Compound & Symmetry & Method & Remark & Result & lab value \\
\hline
V2SiO5 & I41/amd & r²SCAN & - & calculated density 3.90 g/cm³; energy relative to competing phases 6 meV/atom; cohesive energy per atom 6.31 eV atom⁻¹ & - \\
amorphous In26.1Zn17.4O56.5 & - & r²SCAN+rVV10 & a learned potential made the glass & mass density (ρ) 6.43 g/cm³ & - \\
ScBaBS4 & P21/m & r²SCAN & elastically unstable & calculated density 3.61 g/cm³ & - \\
calcite-type GaBO3 & R-3c & r²SCAN & - & calculated density 4.98 g/cm³; energy relative to competing phases -28 meV/atom; cohesive energy per atom 5.85 eV atom⁻¹ & - \\
RbCuO & I4/mmm & r²SCAN & - & calculated density 4.19 g/cm³; energy relative to competing phases -56 meV/atom; cohesive energy per atom 3.55 eV atom⁻¹ & - \\
amorphous NiZrSi (atomic ratio Ni:Zr:Si = 68:8:24) & - & r²SCAN & a learned potential made the glass & mass density (ρ) 7.664 g/cm³; average atomic coordination 12.037; avg. bond length 2.539 Å; ΔE_f -0.427 eV atom⁻¹ & - \\
SeOClF & P21 & r²SCAN+D4 & - & calculated density 3.13 g/cm³ & - \\
Al3AgAs2Se2 & P-4m2 & r²SCAN & - & calculated density 4.33 g/cm³; energy relative to competing phases 18 meV/atom; cohesive energy per atom 3.72 eV atom⁻¹ & - \\
BaBOF3 & P21/c & rev-vdW-DF2 & - & calculated density 4.72 g/cm³; energy relative to competing phases -21 meV/atom & - \\
Cd2Si2AsP3 & C2 & r²SCAN+rVV10 & - & calculated density 4.30 g/cm³; energy relative to competing phases 3 meV/atom; cohesive energy per atom 3.50 eV atom⁻¹ & - \\
Zr4MgN6 & C2/m & r²SCAN & - & calculated density 5.54 g/cm³; energy relative to competing phases 26 meV/atom; cohesive energy per atom 6.55 eV atom⁻¹ & - \\
Be2ZnS2Se & C222 & GGA-PBEsol & - & calculated density 4.093 g/cm³; avg. NN distance r_NN 2.199 Å; cell length a 3.468 Å; unit-cell parameter b 6.484 Å; lattice constant c 8.172 Å; ⟨d_NN⟩ (Be site, 2-fold coordination) 2.136 Å & - \\
SnK4Se4 & P-43n & r²SCAN+rVV10 & - & calculated density 3.23 g/cm³; energy relative to competing phases -42 meV/atom; cohesive energy per atom 3.20 eV atom⁻¹ & SnK4Se4 (orthorhombic): density 3.13 g/cm³ (single crystal, calculated from X-ray cell) \\
Nb5N4 & Cm & r²SCAN & - & calculated density 8.19 g/cm³; energy relative to competing phases 48 meV/atom; cohesive energy per atom 6.90 eV atom⁻¹; DOS at E_F 0.21 per eV per atom & - \\
amorphous CoFeNiP (atomic ratio Co:Fe:Ni:P = 57:21:7:15) & - & r²SCAN & a learned potential made the glass & mass density (ρ) 8.027 g/cm³; average atomic coordination 12.3; avg. bond length 2.513 Å; ΔE_f -0.080 eV atom⁻¹ & - \\
RuMn3 & Cmcm & r²SCAN & - & calculated density 7.96 g/cm³; energy relative to competing phases 19 meV/atom; cohesive energy per atom 4.13 eV atom⁻¹; DOS at E_F 0.62 per eV per atom & - \\
FeAg2F8 & P-3m1 & r²SCAN+U & elastically unstable & calculated density 4.71 g/cm³ & - \\
In4KRb3As4H4 & R3m & HSE & - & calculated density 4.166 g/cm³; avg. NN distance r_NN 2.280 Å; cell length a 8.635 Å; lattice constant c 19.60 Å; ⟨d_NN⟩ (As site, 3-fold coordination) 2.660 Å & - \\
InGeSi & P-3m1 & r²SCAN & - & calculated density 5.05 g/cm³; cohesive energy per atom 3.64 eV atom⁻¹; DOS at E_F 0.14 per eV per atom & - \\
GaCoU & P-62m & r²SCAN & - & calculated density 12.2 g/cm³ & density 11.96 g/cm³ (300 K) \\
WFeMn2O6 & P1 & r²SCAN+U+rVV10 & - & calculated density 6.61 g/cm³; energy relative to competing phases 30 meV/atom & - \\
chalcopyrite silver aluminium sulfide & - & r²SCAN & - & calculated density 3.89 g/cm³; energy relative to competing phases -79 meV/atom; cohesive energy per atom 4.01 eV atom⁻¹ & density 3.94 g/cm³ (chalcopyrite) \\
Ni3MgO6 & Cmmm & r²SCAN & - & calculated density 5.41 g/cm³; energy relative to competing phases 37 meV/atom; cohesive energy per atom 4.66 eV atom⁻¹ & - \\
Ga2InIr2 & Pcca & r²SCAN & - & calculated density 12.81 g/cm³; cohesive energy per atom 4.84 eV atom⁻¹; DOS at E_F 0.331 per eV per atom & - \\
CoSr2Se4 & Pc & r²SCAN & - & calculated density 4.97 g/cm³; energy relative to competing phases 73 meV/atom; cohesive energy per atom 4.06 eV atom⁻¹; DOS at E_F 0.22 per eV per atom & - \\
ClF8P & Pcca & r²SCAN+rVV10 & - & calculated density 2.89 g/cm³; energy relative to competing phases -3 meV/atom; cohesive energy per atom 3.19 eV atom⁻¹ & - \\
amorphous GeAsTe (atomic ratio Ge:As:Te = 13:38:49) & - & a learned potential & - & mass density (ρ) 5.172 g/cm³; number density of atoms 31.012 atoms/nm³; average coordination number Z 2.712 & - \\
PbSiC & P-3m1 & GGA-PBEsol & - & calculated density 6.543 g/cm³; avg. NN distance r_NN 2.040 Å; cell length a 3.757 Å; lattice constant c 10.27 Å; ⟨d_NN⟩ (Pb site, 3-fold coordination) 2.495 Å & - \\
ThPtP & P-6m2 & r²SCAN & - & calculated density 12.40 g/cm³; energy relative to competing phases -33 meV/atom; cohesive energy per atom 6.48 eV atom⁻¹; DOS at E_F 0.68 per eV per atom & - \\
NiYBO4 & Pnma & r²SCAN+U & - & calculated density 5.42 g/cm³; energy relative to competing phases 98 meV/atom & - \\
amorphous Si–Zr–O–N (33 at.% Si, 4.9 at.% Zr, 34.8 at.% O and 27.3 at.% N) & - & r²SCAN+rVV10 & a learned potential made the glass & mass density (ρ) 3.042 g/cm³; Young's modulus 137.354 GPa; average number of nearest neighbors per cation 4.185; avg. bond length 1.758 Å; ΔE_f -2.108 eV atom⁻¹ & - \\
CuSr3Li2As3 & Cmcm & r²SCAN+rVV10 & - & calculated density 4.54 g/cm³; cohesive energy per atom 3.60 eV atom⁻¹ & - \\